With HSE, we obtain for CuMgP₂O₇ (space group C2, no. 5) a computed smallest valence-to-conduction band separation at the same k-point of 4.04 eV.
With HSE, we obtain for Ba2CaCl6 (space group Immm) a computed smallest valence-to-conduction band separation at the same k-point of 6.54 eV and a computed E_gap with SO coupling of 6.54 eV.